| Formula | Symmetry | Theory | Result |
|---|---|---|---|
| ZnRh5Mg2As2 | No. 127 | r2SCAN | principal component of the electric field gradient at the magnesium site 0.75 ×10²¹ V/m²; electric field gradient asymmetry η at the magnesium nucleus 0.06; magnitude of the Mg quadrupole coupling constant 3.60 MHz; highest ν_NQR(Mg) 1.08 MHz; principal component of the electric field gradient at the zinc site -0.75 ×10²¹ V/m²; electric field gradient asymmetry η at the zinc nucleus 0.00 |
| InLaGeS4 | No. 4 | r2SCAN+rVV10 | principal component of the electric field gradient at the lanthanum site -6.62 ×10²¹ V/m²; electric field gradient asymmetry η at the lanthanum nucleus 0.84; magnitude of the La quadrupole coupling constant 33.0 MHz; highest ν_NQR(La) 6.53 MHz; principal component of the electric field gradient at the indium site -4.34 ×10²¹ V/m²; electric field gradient asymmetry η at the indium nucleus 0.78 |
| Y6CN2 | No. 12 | r2SCAN+rVV10 | principal component of the electric field gradient at the carbon site 0.52 ×10²¹ V/m²; electric field gradient asymmetry η at the carbon nucleus 0.62; principal component of the electric field gradient at the nitrogen site -0.39 ×10²¹ V/m²; electric field gradient asymmetry η at the nitrogen nucleus 0.73; magnitude of the N quadrupole coupling constant 0.191 MHz; highest ν_NQR(N) 0.178 MHz |
| FeMgGeO4 | No. 74 | r2SCAN+U | principal component of the electric field gradient at the germanium site 0.30 ×10²¹ V/m²; electric field gradient asymmetry η at the germanium nucleus 0.33; magnitude of the Ge quadrupole coupling constant 1.40 MHz; highest ν_NQR(Ge) 0.232 MHz |
| Sn3Hf4Sc2N3 | No. 15 | r2SCAN | principal component of the electric field gradient at the scandium site 1.11 ×10²¹ V/m²; electric field gradient asymmetry η at the scandium nucleus 0.40; magnitude of the Sc quadrupole coupling constant 5.92 MHz; highest ν_NQR(Sc) 1.25 MHz |
| AlAuYb | No. 62 | r2SCAN | principal component of the electric field gradient at the aluminum site 1.23 ×10²¹ V/m²; electric field gradient asymmetry η at the aluminum nucleus 0.61; magnitude of the Al quadrupole coupling constant 4.34 MHz; highest ν_NQR(Al) 1.23 MHz |
| Ru3VSi2 | No. 123 | r2SCAN | principal component of the electric field gradient at the vanadium site 2.61 ×10²¹ V/m²; electric field gradient asymmetry η at the vanadium nucleus 0.00; magnitude of the V quadrupole coupling constant 3.28 MHz; highest ν_NQR(V) 0.702 MHz; principal component of the electric field gradient at the silicon site -0.92 ×10²¹ V/m²; electric field gradient asymmetry η at the silicon nucleus 0.00 |
| GaCuPd6 | No. 123 | r2SCAN | principal component of the electric field gradient at the copper site 0.38 ×10²¹ V/m²; electric field gradient asymmetry η at the copper nucleus 0.00; magnitude of the Cu quadrupole coupling constant 2.02 MHz; highest ν_NQR(Cu) 1.01 MHz; principal component of the electric field gradient at the gallium site 0.14 ×10²¹ V/m²; electric field gradient asymmetry η at the gallium nucleus 0.00 |
| BiCsF4 | No. 63 | r2SCAN | principal component of the electric field gradient at the cesium site 6.31 ×10²¹ V/m²; electric field gradient asymmetry η at the cesium nucleus 0.29; magnitude of the Cs quadrupole coupling constant 0.524 MHz; highest ν_NQR(Cs) 0.111 MHz; principal component of the electric field gradient at the bismuth site 23.0 ×10²¹ V/m²; electric field gradient asymmetry η at the bismuth nucleus 0.52 |
| GaMgLaGe2 | No. 156 | r2SCAN | principal component of the electric field gradient at the lanthanum site 1.48 ×10²¹ V/m²; electric field gradient asymmetry η at the lanthanum nucleus 0.00; magnitude of the La quadrupole coupling constant 7.39 MHz; highest ν_NQR(La) 1.58 MHz; principal component of the electric field gradient at the magnesium site 0.33 ×10²¹ V/m²; electric field gradient asymmetry η at the magnesium nucleus 0.00 |
| SrPtSn2 | P21/m | r2SCAN | principal component of the electric field gradient at the strontium site 3.07 ×10²¹ V/m²; electric field gradient asymmetry η at the strontium nucleus 0.24; magnitude of the Sr quadrupole coupling constant 22.7 MHz; highest ν_NQR(Sr) 3.76 MHz |
| NbTiLaO6 | No. 5 | r2SCAN | principal component of the electric field gradient at the titanium site -2.75 ×10²¹ V/m²; electric field gradient asymmetry η at the titanium nucleus 0.65; magnitude of the Ti quadrupole coupling constant 16.4 MHz; highest ν_NQR(Ti) 3.36 MHz; principal component of the electric field gradient at the niobium site 4.73 ×10²¹ V/m²; electric field gradient asymmetry η at the niobium nucleus 0.74 |
| Nb10NaO18 | No. 14 | r2SCAN | principal component of the electric field gradient at the sodium site -0.49 ×10²¹ V/m²; electric field gradient asymmetry η at the sodium nucleus 0.33; magnitude of the Na quadrupole coupling constant 1.24 MHz; highest ν_NQR(Na) 0.633 MHz |
| GaPdCsF6 | No. 149 | r2SCAN | principal component of the electric field gradient at the cesium site -11.2 ×10²¹ V/m²; electric field gradient asymmetry η at the cesium nucleus 0.00; magnitude of the Cs quadrupole coupling constant 0.933 MHz; highest ν_NQR(Cs) 0.200 MHz; principal component of the electric field gradient at the gallium site 0.64 ×10²¹ V/m²; electric field gradient asymmetry η at the gallium nucleus 0.00 |
| WLaB4 | No. 55 | r2SCAN | principal component of the electric field gradient at the lanthanum site -5.73 ×10²¹ V/m²; electric field gradient asymmetry η at the lanthanum nucleus 0.54; magnitude of the La quadrupole coupling constant 28.5 MHz; highest ν_NQR(La) 5.93 MHz; principal component of the electric field gradient at the tungsten site -6.04 ×10²¹ V/m²; electric field gradient asymmetry η at the tungsten nucleus 0.56 |
| InTi2HfB | No. 123 | r2SCAN | principal component of the electric field gradient at the boron site 0.12 ×10²¹ V/m²; electric field gradient asymmetry η at the boron nucleus 0.35; magnitude of the B quadrupole coupling constant 0.116 MHz; highest ν_NQR(B) 0.059 MHz |